1. actinium zirconium oxide Ac2Zr2O7 (Fd-3m): DFT-r2SCAN mean Bader basin volume V_Bader of Ac 21.1 Å^3, mean Bader basin volume V_Bader of Zr 10.3 Å^3, mean Bader basin volume V_Bader of O 14.9 Å^3
2. Ti2CO (I41/amd): SG4 calculated band gap Eg 0.0 eV
3. ZrRhP (Pnma): r²SCAN + SOC (remark: The undoped crystal's own electrons and holes change the coefficient by 10 μV/K or more up to 10²¹ per cm³ at 300 K, up to 10²¹ at 600 K and up to 10²¹ at 900 K, and the second set's often at heavier doping and lower temperature too. Those values, of which some even have their sign reversed, hang on the overlap, and on giving electrons and holes the same relaxation time. r2SCAN can close a real gap. HSE06 gives these bands no gap) 300 K thermoelectric power (TEP) without doping 23 μV K⁻¹, 600 K thermoelectric power (TEP) without doping 0 μV K⁻¹, 900 K thermoelectric power (TEP) without doping -11 μV K⁻¹
4. Sc2Ti2O7 (C2/m): r²SCAN+U calculated direct band gap 4.43 eV
5. Pd7Cu5 (C2/m): MACE-MPA-0 (machine-learned potential) E_form -0.1 eV per atom
6. CaAg4 intermetallic (I4/m), (101) slab, Ca-terminated, with Ag beneath: DFT-r2SCAN workfunction 2.5 eV
7. hafnium scandium nitride Hf2ScN (P6_3/mmc): DFT-PBEsol electronic density of states near the Fermi level (within about 0.2 eV) 1.033 states/eV per atom, G_VRH 76.33 GPa, Hill-averaged Young's modulus 190.6 GPa, C11 257.1 GPa, C12 77.75 GPa, C13 57.59 GPa
8. BaLaS2F (P4/nmm), +1% biaxial strain in the (100) plane, other dimensions held: r²SCAN+D4 calculated band gap Eg 0.9 eV
9. Sc4Ir2Ag (R-3m): DFT-r2SCAN E_form -0.8 eV per atom
10. Ac(SH)S (P2_1/c): r²SCAN+rVV10 E_form -1.6 eV per atom
11. ordered Hf0.5Zr0.5O2 (Pc), lanthanum-aluminum pair (La_Zr–Al_Hf), an ordered alloy: DFT-r2SCAN (remark: Al_Hf–La_Zr can rearrange into a lower defect) metastable (-/2-) level relative to the valence band maximum 0.67 eV
12. lead platinum selenide PbPtSe (Pca2_1), (010) slab: r²SCAN+rVV10 γ_surf 0.7 J/m2
13. Mn6O7F5 (P1): r²SCAN+U saturation magnetic polarisation Js 0.89 T
14. mercury(II) hydroxide nitrate (P2_1/c): r²SCAN+rVV10 (remark: elastically unstable) elastic modulus c44 -4.2 GPa, elastic modulus c55 18.8 GPa, elastic modulus c66 12.3 GPa, elastic modulus c15 17.7 GPa, elastic modulus c25 4.4 GPa, elastic modulus c35 10.9 GPa
15. C14H12Fe2N2O6 (P2_1/c): r²SCAN+rVV10 hole mass along the b-axis 18 m_0, mh* (8° from a*) 24 m_0, effective hole mass along a direction tilted 8° from the c axis 35 m_0
16. lanthanum aluminum bromide La10Al5Br4 (I4/mcm): r²SCAN+rVV10 unscreened Drude plasma energy 1.35 eV, minimum unscreened plasma energy over polarizations 0.96 eV, lowest bulk plasmon energy 10.99 eV, Q_LSP (−ε′/ε″) at 633 nm 0.02, solar energy absorption of an opaque layer 47 %, luminous transmittance of a 10 nm thick film 29 %